Simulation summary

We ran PET-OMat-S (machine-learned potential) on Cd3MgSSeTe2 [Cm, No. 8] and found that its atomic volume is 31.1 Å3/atom.
When C16H16BeN2O3 [P-1] is calculated with r2SCAN+rVV10, the atomic volume is 9.2 Å3/atom.
When AgGa3Sr2 [Fmmm, No. 69] is calculated with r2SCAN, the atomic volume is 25.7 Å3/atom.
When H3IO [R3m, No. 160] is calculated with r2SCAN+D3(BJ), the atomic volume is 16.4 Å3/atom.
When As4BIn3 [Imm2, No. 44] is calculated with PBEsol, the atomic volume is 25.0 Å3/atom.
We ran r2SCAN on RbLi4Zn3F12 [Im-3] and found that its atomic volume is 10.7 Å3/atom.
We ran PBEsol on AgAu3In4O8 [R-3m] and found that its atomic volume is 14.6 Å3/atom.
We ran r2SCAN+rVV10 on LiS4Sb2 [Fd-3m, No. 227] and found that its atomic volume is 23.2 Å3/atom.